DFT results

Cs2PbCl2Br2(100) slab (space group No. 139), 11.2 Å thick film; HSE; E_vac − E_VBM: 6.0 eV
Mn2Fe5Al (space group No. 139); r²SCAN; density of electronic states at ε_F: 0.40 per eV per atom